Calculated properties

ScBiO3 (R3c, #161) by r²SCAN -> elastic constant (C11) 183 GPa, elastic constant (C12) 87.4 GPa, elastic constant (C13) 31.1 GPa, elastic constant (C33) 123 GPa, elastic constant (C44) 38.2 GPa, elastic constant (C14) 18.9 GPa
W2CuBiO8 (P-1, #2) by r²SCAN -> elastic constant (C24) 2.2 GPa, elastic constant (C25) 9.9 GPa, elastic constant (C26) -38.6 GPa, elastic constant (C34) 8.5 GPa, elastic constant (C35) -13.9 GPa, elastic constant (C36) -20.3 GPa
C4H14N2O10Te2V2 (P-1) by r2SCAN+U+rVV10 -> elastic constant (C44) 9.5 GPa, elastic constant (C55) 18.0 GPa, elastic constant (C66) 13.8 GPa, elastic constant (C14) -6.3 GPa, elastic constant (C15) -4.6 GPa, elastic constant (C16) 1.6 GPa
Co3Fe2Si (Cmmm, #65) by r²SCAN -> elastic constant (C11) 393 GPa, elastic constant (C12) 90.9 GPa, elastic constant (C13) 149 GPa, elastic constant (C22) 391 GPa, elastic constant (C23) 154 GPa, elastic constant (C33) 306 GPa
Al2MgO4 (Cmcm, #63) by r²SCAN -> elastic constant (C44) 167 GPa, elastic constant (C55) 87.7 GPa, elastic constant (C66) 85.2 GPa
Dy2Te5O13 (P-1, #2) by r2SCAN+rVV10 -> elastic constant (C44) 24.1 GPa, elastic constant (C55) 36.9 GPa, elastic constant (C66) 27.8 GPa, elastic constant (C14) 7.0 GPa, elastic constant (C15) -0.7 GPa, elastic constant (C16) 2.2 GPa
Ca2PdGe2 (C2/m) by r²SCAN -> elastic constant (C46) 7.2 GPa
CrCoO4 (Pnma, #62) by r2SCAN+U -> elastic constant (C11) 80.0 GPa, elastic constant (C12) 2.4 GPa, elastic constant (C13) 25.8 GPa, elastic constant (C22) 97.6 GPa, elastic constant (C23) 11.3 GPa, elastic constant (C33) 71.4 GPa
ZnBaCl4 (Pnna, #52) by r2SCAN+rVV10 -> elastic constant (C11) 53.6 GPa, elastic constant (C12) 21.3 GPa, elastic constant (C13) 22.0 GPa, elastic constant (C22) 36.2 GPa, elastic constant (C23) 14.6 GPa, elastic constant (C33) 44.5 GPa
C14H26N2O10 (P1) by r2SCAN+rVV10 -> elastic constant (C24) 0.4 GPa, elastic constant (C25) 0.8 GPa, elastic constant (C26) -2.0 GPa, elastic constant (C34) 13.0 GPa, elastic constant (C35) -4.6 GPa, elastic constant (C36) 1.6 GPa
RuCoLa6 (R-3, #148) by r²SCAN -> elastic constant (C15) -2.0 GPa
Nb2Rh2InSb (I-42d) by r²SCAN -> elastic constant (C11) 253 GPa, elastic constant (C12) 124 GPa, elastic constant (C13) 125 GPa, elastic constant (C33) 252 GPa, elastic constant (C44) 69.3 GPa, elastic constant (C66) 70.0 GPa
Ag5CuY6 (Immm, #71) by r²SCAN -> elastic constant (C11) 115 GPa, elastic constant (C12) 55.4 GPa, elastic constant (C13) 46.8 GPa, elastic constant (C22) 106 GPa, elastic constant (C23) 55.9 GPa, elastic constant (C33) 115 GPa
Rh2La3B2P3 (I4/mmm, #139) by r²SCAN -> elastic constant (C11) 191 GPa, elastic constant (C12) 106 GPa, elastic constant (C13) 52.8 GPa, elastic constant (C33) 182 GPa, elastic constant (C44) 23.9 GPa, elastic constant (C66) 114 GPa
C12H18N2O3S (P-1, #2) by r2SCAN+rVV10 -> elastic constant (C11) 21.9 GPa, elastic constant (C12) 4.7 GPa, elastic constant (C13) 6.0 GPa, elastic constant (C22) 21.4 GPa, elastic constant (C23) 9.9 GPa, elastic constant (C33) 14.2 GPa
Bi4Sc2Sr3 (C2/m, #12) by r2SCAN+rVV10 -> elastic constant (C44) 13.7 GPa, elastic constant (C55) 14.6 GPa, elastic constant (C66) 18.1 GPa, elastic constant (C15) 3.5 GPa, elastic constant (C25) 4.6 GPa, elastic constant (C35) -0.9 GPa
Ni2EuAs2 (I4/mmm, #139) by r²SCAN -> elastic constant (C11) 186 GPa, elastic constant (C12) 33.2 GPa, elastic constant (C13) 62.3 GPa, elastic constant (C33) 109 GPa, elastic constant (C44) 57.2 GPa, elastic constant (C66) 34.7 GPa
Pd9Mn7 (I4/mmm, #139) by r²SCAN -> elastic constant (C11) 203 GPa, elastic constant (C12) 97.3 GPa, elastic constant (C13) 128 GPa, elastic constant (C33) 206 GPa, elastic constant (C44) 98.1 GPa, elastic constant (C66) 82.9 GPa
AlNb (Cmmm, #65) by r²SCAN -> elastic constant (C44) 80.8 GPa, elastic constant (C55) 135 GPa, elastic constant (C66) 135 GPa
Y6P5 (C2/m, #12) by r²SCAN -> elastic constant (C44) 64.7 GPa, elastic constant (C55) 65.5 GPa, elastic constant (C66) 53.8 GPa, elastic constant (C15) -14.9 GPa, elastic constant (C25) 15.1 GPa, elastic constant (C35) 0.1 GPa
Cu2Rh3Ca (P6/mmm, #191) by r²SCAN -> elastic constant (C11) 223 GPa, elastic constant (C12) 113 GPa, elastic constant (C13) 96.4 GPa, elastic constant (C33) 245 GPa, elastic constant (C44) 62.7 GPa
PtGeO4 (C2/m) by r2SCAN+rVV10 -> elastic constant (C11) 75.4 GPa, elastic constant (C12) 53.6 GPa, elastic constant (C13) 95.3 GPa, elastic constant (C22) 386 GPa, elastic constant (C23) 71.2 GPa, elastic constant (C33) 280 GPa
AgH3C5O3S (P-1, #2) by r²SCAN -> elastic constant (C11) 24.0 GPa, elastic constant (C12) 12.3 GPa, elastic constant (C13) 19.8 GPa, elastic constant (C22) 40.2 GPa, elastic constant (C23) 21.6 GPa, elastic constant (C33) 58.0 GPa
Mo3V4Ti (P4/mmm, #123) by r²SCAN -> elastic constant (C11) 245 GPa, elastic constant (C12) 177 GPa, elastic constant (C13) 135 GPa, elastic constant (C33) 314 GPa, elastic constant (C44) 22.4 GPa, elastic constant (C66) 97.9 GPa
MgFe6Ga6 (Immm) by r²SCAN -> elastic constant (C11) 238 GPa, elastic constant (C12) 44.9 GPa, elastic constant (C13) 84.3 GPa, elastic constant (C22) 238 GPa, elastic constant (C23) 39.2 GPa, elastic constant (C33) 244 GPa
Ir5TaSc4 (P4/mmm, #123) by r²SCAN (remark: elastically unstable) -> elastic constant (C11) 153 GPa, elastic constant (C12) 261 GPa, elastic constant (C13) 142 GPa, elastic constant (C33) 271 GPa, elastic constant (C44) 80.9 GPa, elastic constant (C66) 85.8 GPa
Sb3AsS6 (Pmc21, #26) by r2SCAN+rVV10 and r2SCAN -> elastic constant (C44) 14.8 GPa, elastic constant (C55) 10.1 GPa, elastic constant (C66) 31.1 GPa
Cu10Sb3 (P63/m, #176) by r²SCAN -> elastic constant (C11) 142 GPa, elastic constant (C12) 86.6 GPa, elastic constant (C13) 103 GPa, elastic constant (C33) 184 GPa, elastic constant (C44) 51.7 GPa
TiMnO3 (C2/m, #12) by r2SCAN+U -> elastic constant (C11) 112 GPa, elastic constant (C12) 125 GPa, elastic constant (C13) 78.3 GPa, elastic constant (C22) 262 GPa, elastic constant (C23) 100 GPa, elastic constant (C33) 183 GPa
MgFeSe2O8 (I-4m2, #119) by r2SCAN+U -> elastic constant (C11) 136 GPa, elastic constant (C12) 34.6 GPa, elastic constant (C13) 82.3 GPa, elastic constant (C33) 259 GPa, elastic constant (C44) 27.9 GPa, elastic constant (C66) 19.2 GPa
Rh3CoV2 (Cmmm, #65) by r²SCAN -> elastic constant (C44) 130 GPa, elastic constant (C55) 151 GPa, elastic constant (C66) 192 GPa
ZrTi2Pd4As4 (Pm) by r²SCAN -> elastic constant (C11) 163 GPa, elastic constant (C12) 104 GPa, elastic constant (C13) 96.2 GPa, elastic constant (C22) 198 GPa, elastic constant (C23) 120 GPa, elastic constant (C33) 244 GPa